Simulation summary

Ba4Ti11O26 (space group P1) / r²SCAN / electronic permittivity: 4.89 / ionic permittivity: 34.5 / refractive index: 2.21 / birefringence: 0.150 / reflectance below the gap: 0.142 / electronic polarisability: 72.0 Å³ per formula unit
As2SiO5 (space group Cmc21) / r²SCAN / formation energy: -1.8 eV/atom
GaAl2B2Sb5 (space group R3m) / vdW-DF2 / lowest optical phonon at the zone centre (negative if imaginary): 36.77 cm⁻¹
(001) Rb2WO4 surface (space group C2/m), top layer O, then O and Rb / r²SCAN / outer atoms move out from slab middle (O): -0.08 Å
antiperovskite K3OI / r²SCAN+rVV10 / mean Bader basin volume (K): 21.9 Å³ / mean Bader basin volume (O): 21.8 Å³ / mean Bader basin volume (I): 57.2 Å³
Na3WN3 (space group Cc) / r²SCAN shifted to the HSE06 gap / refractive index at 589 nm (at 8° from c): 2.23 / refractive index at 589 nm (along b): 2.26 / refractive index at 589 nm (nearly perpendicular to the bc plane): 2.27
LaNbRu (space group P4/nmm) / r²SCAN / shear modulus: 22.0 GPa / Young's modulus: 61.3 GPa / Poisson ratio: 0.39 / density: 7.97 g/cm³ / hydrostatic bulk modulus: 90.6 GPa / universal anisotropy index: 1.2
(11-1) C4H8K2N4NiO10 surface (space group P21/c), top layer O (out of CHON), then half a plane of C2O2, H2O2, KHO2N, C, CHN (out of CHON) and KHO, from the bulk band edges / HSE06 / surface ionization energy: 6.0 eV